With r²SCAN+U, we obtain for LuCrO2 (P2/c) a maximum sphere-projected spin moment of 3.11 μ_B. With r²SCAN with HSE06 band edges, we obtain for a Mn-for-Ca substitution in CaBi<sub>2</sub>O<sub>4</sub> (C2/m, #12) (remark: further charges may be stable) a ZPL position for hole capture by a center of charge +1 of 1.83 eV, a relaxation energy E<sub>rel</sub> (hole capture, initial charge +1) of 1.28 eV, a mean phonon energy ħω for hole capture at q = +1 of 41 meV, a Huang–Rhys factor S (lower bound, hole capture, q = +1) of 31.1 and a classical NMP hole-capture barrier (initial charge state +1) of 0.06 eV. Calculations on ScVFe<sub>2</sub>C (P4/mmm, #123) with LDA yield a lowest zone-centre optic mode frequency (negative when imaginary) of 82.73 1/cm. With r²SCAN, we obtain for the (011) surface of LaY<sub>2</sub>TaO<sub>7</sub> (Cmcm, #63) (terminated by O over 2 O, from the bulk band edges) an E<sub>vac</sub> − E<sub>CBM</sub> of 2.10 eV. Calculations on half-Heusler TiIrSb (F-43m, #216) with r²SCAN (remark: signs depend on the cell's orientation) yield a Pockels coefficient r<sub>41</sub> of -0.71 pm/V. With r²SCAN, we obtain for RbBiZnO<sub>3</sub> (P2<sub>1</sub>/m, #11) a m<sub>e</sub>* along b of 0.39 m0, an electron effective mass at 2° from c* of 0.75 m0 and an electron effective mass at 2° from the a axis of 17 m0. With r²SCAN+SOC, we obtain for TiTa2Al4 (I4/mmm) (remark: doubtful: the average over energy may be far from the value at the Fermi level itself, and can even change the other way) a DOS near E<sub>F</sub> (about ±0.2 eV) of 0.346 states/eV per atom. Calculations on holes in Li<sub>2</sub>CaSiO<sub>4</sub> (I-42m, #121) with HSE06+SOC yield a peak relaxation-time-normalized power factor at 300 K of 12 ×10¹⁰ W/(m K² s), a peak relaxation-time-normalized power factor at 600 K of 34 ×10¹⁰ W/(m K² s) and a peak relaxation-time-normalized power factor at 900 K of 45 ×10¹⁰ W/(m K² s). Calculations on Li<sub>2</sub>Ag<sub>2</sub>TiSe<sub>4</sub> (C222, #21) with HSE06 (remark: doubtful) yield an electron effective mass of 0.92 m0. With r²SCAN, we obtain for CrIr<sub>3</sub> (Pm-3m, #221) an average QTAIM atomic volume of Cr of 8.8 Å^3 and an average QTAIM atomic volume of Ir of 15.5 Å^3. Calculations on KCu2OsBr8 (P-1) with r²SCAN+U+rVV10 yield a formation energy of -0.59 eV per atom. Calculations on Ba<sub>3</sub>Te<sub>2</sub> (R-3m, #166) with r²SCAN+rVV10 yield a real part ε<sub>1</sub> of the complex permittivity for 633 nm light of 4.3 and an Im(ε) at 633 nm of 1.0.